DFT results

IrAsTe in P213, #198 | HSE | computed bandgap energy 1.48 eV
GaRh3 in I4/mmm, #139 | GGA-PBEsol | cell volume per atom 13.6 A^3/atom
Ti2Pd3Au4 in C2/m | r²SCAN | first-neighbor distance r(Ti–Pd) 2.67 Å | first-neighbor distance r(Pd–Au) 2.76 Å | nearest-neighbour spacing d(Au–Au) 2.77 Å
C4H6F4Li2N2O11S4 in P-1, #2, inner-shell 1s electrons of F atoms | HSE | E_B referred to the valence-band maximum (VBM) 683.25 eV
La2Zn5In3 in Ibam, #72 | r²SCAN | 5d orbital population per La atom (occupied states) 2.5 | lanthanum 5d band centre (filled states only, Fermi level at zero) -1.89 eV | 4f orbital population per La atom (occupied states) 0.1 | lanthanum 4f band centre (filled states only, Fermi level at zero) -1.36 eV | 3d orbital population per Zn atom (occupied states) 10 | zinc 3d band centre (filled states only, Fermi level at zero) -7.46 eV
GeSi7 in P-43m, #215 | r²SCAN | mean Bader effective charge Q_B of Ge -0.40 e | mean Bader effective charge Q_B of Si 0.06 e
Ba2PtGa in R3m | r2SCAN+rVV10 | ΔH_f -0.68 eV per atom
Y2(SO4)3 in R-3c, (01-12) surface, ending in O over SO2 | r²SCAN | filled surface-state level above E_v 0.60 eV | energy of the lowest unoccupied surface state below the CBM 0.21 eV | direction-averaged surface stress (tensile positive) 0.6 N/m
2H-MoSe2, Mo on the Se site (Mo_{Se}) | r2SCAN+rVV10 with HSE06 band edges (remark: The perfect crystal gains by a distortion that a defect or a carrier set off in another calculation, so it is probably unstable at 0 K, and these numbers are for the undistorted form) | E(+/0) - E_VBM 0.54 eV | E_CBM - E(+/0) 0.94 eV | E(0/−) - E_VBM 0.93 eV | E_CBM - E(0/−) 0.55 eV
SrCaZn in P4/nmm | r²SCAN | C_abs/V of a small sphere in water (400–700 nm) 54 μm²/μm³ | C_abs/V of a small sphere in water (700–1350 nm) 6.5 μm²/μm³
Li5V2Fe4C2F5 in P4/nmm | a learned potential, quasi-harmonic to first order, on a structure that the potential relaxed and DFT didn't | average linear thermal expansion coefficient at 300 K (machine-learning potential) 18.3 ×10⁻⁶ K⁻¹ | average Grüneisen parameter at 300 K from a machine-learning potential 1.77 | thermal pressure coefficient αK_T at 300 K (MLIP) 6.46 MPa/K | a-axis CTE at 300 K (MLIP) 16.1 ×10⁻⁶ K⁻¹ | b-axis CTE at 300 K (ML potential) 16.1 ×10⁻⁶ K⁻¹ | axial thermal expansivity (1/c)(dc/dT) at 300 K from an ML potential 22.8 ×10⁻⁶ K⁻¹
chalcopyrite InGaP2, hole-type charge carriers | HSE06+SOC | Seebeck coefficient at 300 K and a carrier concentration of 1e+18 cm⁻³ 502 uV/K | Seebeck coefficient at 300 K and a carrier concentration of 1e+19 cm⁻³ 308 uV/K | Seebeck coefficient at 300 K and a carrier concentration of 1e+20 cm⁻³ 145 uV/K | Seebeck coefficient at 300 K and a carrier concentration of 1e+21 cm⁻³ 45 uV/K